Computed values

We ran phonons at Γ and the response to a field (r²SCAN+rVV10) on rhombohedral RbScTe2 (space group R-3m) and found that its AMSET input static dielectric constant ε0 is 13.4 and its effective POP energy is 24 meV.
When trigonal BaAlGeH (space group P3m1) (temperature: 300, bands: hse06, carriers: holes, doping: 19) is calculated with phonons at Γ and the response to a field (r²SCAN), the AMSET input static dielectric constant ε0 is 18.0 and the effective POP energy is 28 meV.